Calculated properties

Calculations on cubic RhSi(100) on top of monoclinic ZrO2(11-1) with r2SCAN+rVV10 yield a closest atomic contact across the interface of 1.68 Å and an interface dipole potential step ΔV of 0.681 eV.

Calculations on orthorhombic ZnCl2(110) on top of monoclinic B4C(010) with r2SCAN+rVV10 yield a closest atomic contact across the interface of 1.85 Å.

Calculations on cubic Ag(111) on top of cubic LuNiSb(110) with r2SCAN+rVV10 yield a closest atomic contact across the interface of 2.63 Å and an interface dipole potential step ΔV of 0.674 eV.

With r2SCAN+rVV10, we obtain for hexagonal NbN(10-11) on top of orthorhombic BaCu2S2(100) a closest atomic contact across the interface of 2.01 Å and an interface dipole potential step ΔV of -0.62 eV.

With r2SCAN+rVV10, we obtain for cubic TiN(100) on top of rhombohedral InF3(01-12) a closest atomic contact across the interface of 1.90 Å and an interface dipole potential step ΔV of -2.63 eV.

With r2SCAN+rVV10, we obtain for cubic NiAl(110) on top of HfO2(110) [Pca21] a closest atomic contact across the interface of 1.81 Å and an interface dipole potential step ΔV of 1.62 eV.

Calculations on hexagonal Mo2GaC(10-12) on top of tetragonal LaOCl(001) with r2SCAN+rVV10 yield a closest atomic contact across the interface of 2.60 Å and an interface dipole potential step ΔV of 0.396 eV.

With r2SCAN+rVV10, we obtain for orthorhombic Ni2Si(100) on top of monoclinic BiS2(10-1) a closest atomic contact across the interface of 2.17 Å and an interface dipole potential step ΔV of -0.03 eV.

Calculations on tetragonal WSi2(101) on top of tetragonal Ba2ZrO4(001) with r2SCAN+rVV10 yield a closest atomic contact across the interface of 1.78 Å and an interface dipole potential step ΔV of 4.26 eV.

Calculations on tetragonal ZnGa2Se4(001) on top of tetragonal BaTe3(001) with r2SCAN+rVV10 yield a closest atomic contact across the interface of 2.57 Å and an interface dipole potential step ΔV of 0.33 eV.

Calculations on tetragonal AlGaAs2(112) [zincblende (110)] on top of cubic Si(100), coincidence cell 4 with r2SCAN+rVV10 yield a closest atomic contact across the interface of 2.32 Å and an interface dipole potential step ΔV of -0.149 eV.

With r2SCAN+rVV10, we obtain for hexagonal Pr(0001) on top of orthorhombic SnS(100) a closest atomic contact across the interface of 2.84 Å and an interface dipole potential step ΔV of -0.25 eV.

With r2SCAN+rVV10, we obtain for P-3m1 Zr5Te6(11-20) on Ibam Ba2ZnAs2(010) a closest atomic contact across the interface of 2.78 Å and an interface dipole potential step ΔV of 1.77 eV.

Calculations on P6/mmm YCu5(10-10) on I4/mmm Sr4P2O(101) with r2SCAN+rVV10 yield a closest atomic contact across the interface of 2.30 Å and an interface dipole potential step ΔV of 2.53 eV.

With r2SCAN+rVV10, we obtain for R-3 Ba2BiSbO6(01-12) on Pm-3m BaSnO3(100), fit 3 a closest atomic contact across the interface of 1.99 Å.

With r2SCAN+rVV10, we obtain for cubic Al(100) on top of cubic RbCl(100) a closest atomic contact across the interface of 2.43 Å and an interface dipole potential step ΔV of 1.22 eV.

With r2SCAN+rVV10, we obtain for SnSe(100) [Pnma] on top of tetragonal BaTiO3(210) a closest atomic contact across the interface of 2.14 Å.

Calculations on cubic NiSi2(111) on top of rhombohedral Bi2Te2Se(0001) with r2SCAN+rVV10 yield a closest atomic contact across the interface of 2.92 Å and an interface dipole potential step ΔV of 0.179 eV.

With r2SCAN+rVV10, we obtain for Fm-3m Rh(100) on Fm-3m MgO(100) a closest atomic contact across the interface of 2.26 Å and an interface dipole potential step ΔV of 1.85 eV.

With r2SCAN+rVV10, we obtain for hexagonal Ti3SiC2(0001) on top of cubic SrTiO3(100) a closest atomic contact across the interface of 2.06 Å and an interface dipole potential step ΔV of 0.846 eV.

With r2SCAN+rVV10, we obtain for Fddd BaAu2P4(001) on F-43m CdTe(110) a closest atomic contact across the interface of 2.53 Å.

With r2SCAN+rVV10, we obtain for tetragonal TiAlN2(001) [rock salt (100)] on top of tetragonal Bi2O2Se(103) a closest atomic contact across the interface of 1.80 Å.

Calculations on tetragonal TiAlN2(110) [rock salt (100)] on top of rhombohedral KDyS2(10-14) with r2SCAN+rVV10 yield a closest atomic contact across the interface of 2.39 Å and an interface dipole potential step ΔV of 0.09 eV.

Calculations on R-3m Bi(0001) on Fm-3m Na2O(111) with r2SCAN+rVV10 yield a closest atomic contact across the interface of 3.14 Å and an interface dipole potential step ΔV of 1.09 eV.

Calculations on hexagonal Hf2S(0001) on top of tetragonal Cu2CdGeSe4(001) with r2SCAN+rVV10 yield a closest atomic contact across the interface of 2.60 Å and an interface dipole potential step ΔV of 0.02 eV.

Calculations on trigonal Mg3Sb2(0001) on top of cubic Si(111) with r2SCAN+rVV10 yield a closest atomic contact across the interface of 2.62 Å.

With r2SCAN+rVV10, we obtain for cubic Pt(111) on top of monoclinic PrNbO4(010) a closest atomic contact across the interface of 2.11 Å and an interface dipole potential step ΔV of 1.47 eV.

With r2SCAN+rVV10, we obtain for cubic Li(110) on top of TaN(11-20) [P-62m], coincidence cell 4 a closest atomic contact across the interface of 1.93 Å.

Calculations on P63/mmc Zn(0001) on F-43m ScPtSb(110) with r2SCAN+rVV10 yield a closest atomic contact across the interface of 2.75 Å and an interface dipole potential step ΔV of 0.22 eV.

With r2SCAN+rVV10, we obtain for trigonal Ta2C(0001) on top of cubic K2SiF6(111) a closest atomic contact across the interface of 3.36 Å and an interface dipole potential step ΔV of 1.01 eV.

With r2SCAN+rVV10, we obtain for orthorhombic NiB(010) on top of rhombohedral InGaZnO4(11-20) a closest atomic contact across the interface of 2.07 Å and an interface dipole potential step ΔV of 0.541 eV.

With r2SCAN+rVV10, we obtain for monoclinic Ni3Sn4(001) on top of orthorhombic GaO2H(100) a closest atomic contact across the interface of 2.22 Å and an interface dipole potential step ΔV of 0.62 eV.